DFT results

When P3 Si5 Zr4 (Pm) is calculated with LDA, the volume of the conventional unit cell is 195.9 Å³ and the number of atoms in the cell is 12.
When normal spinel magnesium indate is calculated with PBE, the unit cell volume is 758.4 Å³ and the number of formula units Z is 8.
We ran PBEsol on Ge6 W1 Zr2 (C222) and found that its cell volume (Z = 2) is 298.8 Å³.
We ran PET-OMat-S+D3(BJ) (machine-learned potential) on Br1 H1 S1 Zr1 (Cm) and found that its unit cell volume is 140.1 Å³ and its number of formula units Z is 2.
We ran HSE06 on Cu1 Li1 Mg1 S1 Sn1 Te3 (P1) and found that its unit-cell volume (8 atoms) is 227.6 Å³.
We ran PBEsol on Hf1 Rb4 S4 (I-42m) and found that its cell volume V (Z = 2) is 791.3 Å³.
We ran PET-MAD-S 1.6+D3(BJ) (machine-learned potential) on As1 Ga6 P5 (P31m) and found that its unit cell volume (12 atoms) is 244.0 Å³.
When Cu1 S24 Sc23 Se24 (P1) is calculated with r²SCAN, the cell volume V is 1552 Å³ and the number of atoms in the cell is 72.
When Li2 S4 Si1 Sn1 (Cm) is calculated with r²SCANh, the unit cell volume is 334.4 Å³ and the number of formula units Z is 2.
When Gd3 N1 Sc1 (Pm-3m) is calculated with PBEsol, the volume of the unit cell is 115.4 Å³ and the number of atoms in the cell is 5.
When Ag1 Pd4 Sn1 (F-43m) is calculated with GAM, the unit cell volume is 438.7 Å³, the number of atoms in the cell is 24 and the volume per atom is 18.28 Å³.
When Au1 Cu1 S1 (Pbcm) is calculated with r²SCAN, the volume of the conventional unit cell (12 atoms) is 242.0 Å³.